1. Sr3In2O4Te2 (R-3m), P = 6 GPa: HSE06+D3(BJ) (remark: doubtful: it relaxed to a cell whose proportions differ from the given one's by over 8%) calculated E_gap 0.00 eV
2. SrGaGeH (P3m1), temperature: 300, grain: 20, mass of: Ge, mass: 124.0: Boltzmann equation in r2SCAN+rVV10, with Ge's mass set to 124 relative coherence contribution to the lattice thermal conductivity at 300 K (BTE, r2SCAN, one element's mass changed) 1.06 %, four-phonon scattering fraction for heat-carrying modes at 300 K from the Boltzmann transport equation with r2SCAN and an altered atomic mass for one element 7.7 %, mean free path above which phonons carry half of the heat at 300 K (Boltzmann transport equation, r²SCAN, altered mass for one element) 31.2 nm, κL along a at 300 K (BTE, r2SCAN, one element's mass modified) 8.50 W m-1 K-1, r2SCAN lattice thermal conductivity κ_lat in the b direction at 300 K from the Boltzmann transport equation with one element's mass altered 8.50 W m-1 K-1, κph ∥ c (300 K, phonon BTE, DFT-r2SCAN, modified mass for one element) 4.76 W m-1 K-1
3. KBaNbS4 (Pnma): r2SCAN+rVV10 hole effective mass along [001] 0.77 mₑ, hole effective mass along the b axis 0.91 mₑ, hole mass along the a-axis 4.8 mₑ
4. wakefieldite (YVO4): vdW-DF-cx formation energy -3.15 eV/atom
5. Sr2Cu3GaGe4 (P-4m2): r2SCAN meta-GGA Im ε_inter at ħω = 0.5 eV 57, Im ε_inter at ħω = 0.75 eV 27, Im ε_inter at ħω = 1 eV 16, Im ε_inter at ħω = 1.25 eV 12, Im ε_inter at ħω = 1.5 eV 11, Im ε_inter at ħω = 2 eV 13
6. ScAgGa (P63/mmc): r2SCAN meta-GGA occupation n_3d per Sc atom 1.8, DOS-weighted average of E − EF over occupied Sc 3d states -1.90 eV, occupation n_4d per Ag atom 9.7, DOS-weighted average of E − EF over occupied Ag 4d states -5.53 eV, occupation n_4s per Ga atom 1.3, DOS-weighted average of E − EF over occupied Ga 4s states -6.71 eV
7. sodium copper palladium fluoride (Na2CuPdF8) (Cmmm): HSE06 hybrid DFT calculated smallest valence-to-conduction band separation at the same k-point 3.75 eV
8. Pd2InO4 (I41/a): r2SCAN meta-GGA intensity reflection coefficient at 450 nm 26 %, intensity reflection coefficient at 550 nm 23 %, intensity reflection coefficient at 633 nm 20 %, intensity reflection coefficient at 650 nm 20 %
9. orthorhombic Mo2C, Cr as a dilute alloying solute: r2SCAN meta-GGA (remark: it replaces Mo; with a chemical potential of -0.08 eV for the replaced atom) enthalpy of dissolution of the solute from its elemental form 0.32 eV
10. RhP3 (Im-3), holes: r2SCAN + spin-orbit coupling (remark: The undoped crystal's own electrons and holes change the coefficient by 10 μV/K or more up to 10²⁰ per cm³ at 300 K, up to 10²⁰ at 600 K and up to 10²⁰ at 900 K, and the second set's often at heavier doping and lower temperature too. Those values, of which some even have their sign reversed, hang on the overlap, and on giving electrons and holes the same relaxation time. r2SCAN can close a real gap. HSE06 gives these bands no gap) absolute Seebeck coefficient S(T = 900 K) at doping level N = 1e+18 cm⁻³ -13 uV/K, absolute Seebeck coefficient S(T = 900 K) at doping level N = 1e+19 cm⁻³ -11 uV/K, absolute Seebeck coefficient S(T = 900 K) at doping level N = 1e+20 cm⁻³ 10 uV/K
11. SrMgF4 (P21): vdW-DF2 formation energy -4.08 eV/atom
12. alpha-Ga4GeO8 (C2/m), N incorporated on the O sublattice (N_O), Wyckoff position 4i (0.11, 0, 0.7): HSE06 hybrid DFT emission linewidth at 300 K for hole capture by the -1 charge state 0.66 eV
13. Ni16GeP5 (P-1): r2SCAN meta-GGA nickel 3d density of states at the Fermi energy per eV per nickel atom 0.48, germanium 4s density of states at the Fermi energy per eV per germanium atom 0.030, germanium 4p density of states at the Fermi energy per eV per germanium atom 0.33, phosphorus 3p density of states at the Fermi energy per eV per phosphorus atom 0.24
14. stannite-type Cu2FeSnSe4, 119Sn Mössbauer spectrum: r2SCAN meta-GGA δIS (Sn, rel. to CaSnO3 or SnO2) 2.05 mm/s, QS(Sn) -0.09 mm/s, Vzz(Sn) 1.06 ×10²¹ V/m², electric field gradient asymmetry η at the tin nucleus 0.16
15. potassium zirconium niobium chloride (K2ZrNb6Cl18) (R-3): r2SCAN meta-GGA average net Bader charge per K atom 0.90 e, average net Bader charge per Zr atom 2.13 e, average net Bader charge per Nb atom 1.32 e, average net Bader charge per Cl atom -0.66 e
16. KMgCuSe2 (P2/c): DFT (PBEsol) (remark: without LO-TO splitting) highest phonon wavenumber at q = 0 (without LO–TO splitting) 331 cm^-1
17. Zr2I3Cl3 (P-62m): HSE06 hybrid DFT calculated smallest valence-to-conduction band separation at the same k-point 0.92 eV, calculated Eg (with SOC) 0.87 eV, calculated lowest direct energy gap with spin–orbit effects 0.92 eV
18. Sc-V-Ru compound Sc3VRu4 (P4/mmm), La incorporated on the Sc sublattice (La_Sc) (14-fold site), 1 in every 12 substituted: r2SCAN meta-GGA unit cell dimension a 3.141 Å, length of lattice vector c 12.81 Å, mean dopant-site bond length (CN = 14) 2.988 Å, relative change in mean atomic volume 1.955 %
19. Ta-Cu compound TaCu (Pmmn): r2SCAN meta-GGA reflection dip wavelength λ_dip 520 nm, dip reflectance 52 %
20. monoclinic AlNbO4, 300 K: r2SCAN meta-GGA median mean free path of heat-carrying phonons 76 nm, median heat-carrier speed 4.0 km/s, median τ of heat-carrying phonons 15 ps
21. cubic LaSn3(110)/orthorhombic P2O5(100): r2SCAN+rVV10 (remark: this method failed a lab check: work of separation) work of interfacial separation 0.45 J m⁻²
22. Pa2CHTe2 (Ibam): r2SCAN meta-GGA calculated Eg (with SOC) 0.00 eV
23. tetragonal BaS3(001)/tetragonal HgCdTe2(100) [zincblende (110)]: r2SCAN+rVV10 work of interfacial separation 0.368 J m⁻², shortest nearest-neighbor distance across the interface 2.66 Å, interface dipole Δ -0.0861 eV
24. YSc2AgC (P4/mmm): r2SCAN meta-GGA Drude plasma energy ħΩ_p 2.88 eV, √⟨v_F²⟩ 3.52 ×10⁵ m/s, product of electrical resistivity ρ and carrier mean free path λ 21.2 ×10⁻¹⁶ Ω m², minimum plasma frequency 1.90 eV, maximum plasma frequency 3.26 eV, product of bulk resistivity and mean free path (ρ0λ) along the optimal axis 17.1 ×10⁻¹⁶ Ω m²